Simulation summary

Formula & Symmetry & Case & Functional & Remark & Substitution energy E$_{sub}$ [eV] \\
\hline
InGa$_{2}$B$_{2}$As$_{5}$ & R3m & substitutional Al impurity at the B site (site 2 of 2), 1 in 8 & r²SCAN+D4 & - & -2.05 \\
Ta$_{2}$AlC MAX phase & - & substitutional Sb impurity at the Ta site, 1 in 16 & vdW-DF-cx & doubtful: it includes the strain energy of another functional's geometry & 4.97 \\
MnNi3S4 & P-43m & Cr substituting for Mn, 1 in 4 & PET-OMat-S (machine-learned potential) & - & -0.46 \\
La$_{4}$RhGa$_{3}$ & Pmm2 & substitutional Zr impurity at the La site (next to 7 Ga), 1 in 16 & HSE06 hybrid DFT & - & 0.77 \\
B2 PdIn & - & substitutional Hf impurity at the In site, 1 in 16 & DFT (PBEsol) & - & -0.61 \\
epsilon-FeSi-type NiSi & - & substitutional Ge impurity at the Si site, 1 in 16 & r²SCAN+rVV10 & - & 0.70 \\
Nb$_{6}$MnAl & Pm$\bar{3}$ & substitutional Cr impurity at the Mn site, 1 in 4 & HSE06 hybrid DFT & - & -0.44 \\
AuCuSn$_{2}$ & P3m1 & substitutional In impurity at the Sn site (site 4 of 8), 1 in 24 & HSE06 hybrid DFT & doubtful: it includes the strain energy of another functional's geometry & -0.19 \\
ZrPt$_{5}$Sb & P4/mmm & substitutional Ta impurity at the Zr site, 1 in 4 & HSE06 hybrid DFT & - & 1.77 \\
β-K2SO4-type Ba$_{2}$SiO$_{4}$ & - & substitutional Ge impurity at the Si site, 1 in 4 & HSE06 hybrid DFT & - & 3.86 \\
ScPd$_{2}$Cu & P4/mmm & substitutional Cd impurity at the Pd site, 1 in 16 & DFT (PBEsol) & - & 2.32 \\
Ga6P5As & P31m & N substituting for P (site 1 of 2), 1 in 15 & DFT (PBEsol) & - & 0.91 \\
Sr$_{2}$CaPbSe$_{4}$ & P2/m & substitutional Al impurity at the Pb site, 1 in 4 & r²SCAN+rVV10 & - & 1.32 \\
SiO2 & C2/c & Te substituting for Si (site 1 of 2), 1 in 12 & HSE06 hybrid DFT & - & 7.31 \\
SnGeSe4 & P1 & Te substituting for Se (site 3 of 4), 1 in 24 & DFT (PBEsol) & - & 0.43 \\
ZrCoSi & P21/m & Al substituting for Si (next to 3 Co and 6 Zr), 1 in 12 & r²SCAN+rVV10 & doubtful: it includes the strain energy of another functional's geometry & 1.54 \\
RuO3 & P6322 & S substituting for O, 1 in 18 & r²SCAN+rVV10 & doubtful: it includes the strain energy of another functional's geometry & 0.64 \\
SrGe$_{2}$O$_{5}$ & C2/c & substitutional In impurity at the Ge site (6-fold site), 1 in 8 & r2SCAN meta-GGA & - & 1.90 \\